{"compound": "TiV2Mo9", "space_group": "Immm, orthorhombic", "method": "r2SCAN", "unit cell volume [Å³]": 364.4, "number of formula units Z": 2, "volume per atom [Å³]": 15.18}
{"compound": "BaFe2GeSe6", "space_group": "P-1, triclinic", "method": "r2SCAN", "unit cell volume [Å³]": 2253, "number of formula units Z": 8}
{"compound": "InGaSb2", "space_group": "P3m1, trigonal", "method": "PBEsol", "unit cell volume [Å³]": 126.2, "number of atoms in the cell": 4}
{"compound": "LiTiPb2O6", "space_group": "R3, rhombohedral", "method": "PBEsol", "unit cell volume (hexagonal axes) [Å³]": 375.8, "number of atoms in the cell": 30, "volume per atom [Å³]": 12.53}
{"compound": "Sr6C", "space_group": "P-1, triclinic", "method": "r2SCAN", "unit cell volume [Å³]": 2030, "number of atoms in the cell": 42}
{"compound": "B2 NiAl", "space_group": "Pm-3m", "method": "r2SCAN", "unit cell volume (Z = 1) [Å³]": 23.48}
{"compound": "Ag2FeGeSe4", "space_group": "Pmn21, orthorhombic", "method": "SevenNet-0 (machine-learned potential)", "remark": "not the ground state", "unit cell volume [Å³]": 405.2, "number of atoms in the cell": 16}
{"compound": "Cs2Ag2PbBr6", "space_group": "C2/m, monoclinic", "method": "r²SCAN+rVV10", "unit cell volume [Å³]": 802.8, "number of atoms in the cell": 22}
{"compound": "MgMoCl6", "space_group": "R-3, rhombohedral", "method": "r2SCAN", "unit cell volume (hexagonal axes) [Å³]": 549.7, "number of formula units Z": 3, "volume per atom [Å³]": 22.91}
{"compound": "GaSnSb", "space_group": "P-3m1", "method": "r²SCAN+rVV10", "unit cell volume (Z = 2) [Å³]": 185.0}
{"compound": "RaCoO6At", "space_group": "P312, trigonal", "method": "r2SCAN", "unit cell volume [Å³]": 141.2, "number of atoms in the cell": 9, "volume per atom [Å³]": 15.69}
{"compound": "Ga6Te2Se3S", "space_group": "Cm", "method": "PET-OMAD-S+D3(BJ) (machine-learned potential)", "unit cell volume (24 atoms) [Å³]": 585.3, "volume per atom [Å³]": 24.39}
{"compound": "ilmenite TiFeO3", "method": "PBE", "unit cell volume (hexagonal axes) [Å³]": 315.5, "number of atoms in the cell": 30, "volume per atom [Å³]": 10.52}
{"compound": "HgZnSSe", "space_group": "R3m", "method": "PBEsol", "unit cell volume (hexagonal axes) [Å³]": 286.3, "number of formula units Z": 3}
{"compound": "TiNiSi4", "space_group": "C2/m", "method": "AM05", "unit cell volume [Å³]": 172.5, "number of formula units Z": 2}
{"compound": "MgV2O5", "space_group": "Cmcm, orthorhombic", "method": "r2SCAN", "unit cell volume [Å³]": 403.2, "number of formula units Z": 4}
{"compound": "Li2Ni3F8", "space_group": "P4332, cubic", "method": "r2SCAN", "unit cell volume (Z = 4) [Å³]": 580.8}
{"compound": "Pb2(BO3)I", "space_group": "P321", "method": "PBE", "unit cell volume (Z = 1) [Å³]": 165.1}
{"compound": "Pd4SiGe3", "space_group": "Pmm2", "method": "SevenNet-l3i5 (machine-learned potential)", "unit cell volume [Å³]": 165.8, "number of formula units Z": 1}
{"compound": "AgIrS2", "space_group": "P21/m", "method": "r²SCANh", "unit cell volume (Z = 2) [Å³]": 156.2}
{"compound": "Ba4PAt3", "space_group": "Cmmm, orthorhombic", "method": "r²SCAN+rVV10", "unit cell volume [Å³]": 687.2, "number of formula units Z": 2, "volume per atom [Å³]": 42.95}
{"compound": "CaC2-I", "space_group": "I4/mmm", "method": "PBEsol", "unit cell volume [Å³]": 92.35, "number of atoms in the cell": 6}
{"compound": "manganese fluorosilicate", "space_group": "P4/mmm, tetragonal", "method": "rev-vdW-DF2", "unit cell volume (Z = 1) [Å³]": 116.8}
{"compound": "Ca2OSe", "space_group": "P4/nmm, tetragonal", "method": "SevenNet-l3i5 (machine-learned potential)", "unit cell volume (Z = 2) [Å³]": 168.3}